Calculated properties

Within HSE, In3PBi2 (space group P4/mmm) is found to have a density of states within about 0.2 eV of the Fermi energy of 0.421 states/eV per atom.

The vacancy–H complex (V_O–Hᵢ) in hafnium silicate (space group I4₁/amd, #141) was studied in HSE (remark: some electrons of v_O(-3) may be the host's own), where its binding energy (EF at the CBM, energy cost of separating the pair) equals 0.05 eV.

Y2Pd3GaAl4 (space group P-4m2) was studied in r²SCAN, where its formation energy from the elements equals -0.82 eV per atom.

Within OFR2, the Pt-Cu compound Pt₃Cu₄ (space group R3m, #160) (under 6 GPa) is found to have a density of states within about 0.2 eV of the Fermi energy of 0.485 states/eV per atom.

Within DFT-LDA, SrK6F8 (space group R-3) is found to have an electron band mass of 0.54 m_0.

Within r²SCAN, the Mn-Pd-Pt-Cu compound MnPdPtCu (space group F-43m, #216) is found to have a max. atomic-sphere spin moment ms of 4.05 μB.

Within HSE, chalcopyrite copper gallium sulfide(102) surface (CuGaS₂-terminated, with CuGaS₂ beneath, from the bulk band edges) is found to have a surface electron affinity χ of 3.81 eV.

Within a dielectric-dependent hybrid with spin–orbit coupling, the junction between BaZrₓSn₁₋ₓO₃ (x = 0.75) and BaSnₓTi₁₋ₓO₃ (x = 0.5) grown on BaSn₀.₅Ti₀.₅O₃(001) (remark: this method failed a lab check: barrier for electrons) is found to have a CBM of BaSn₀.₅Ti₀.₅O₃ relative to BaZr₀.₇₅Sn₀.₂₅O₃ of -0.803 eV.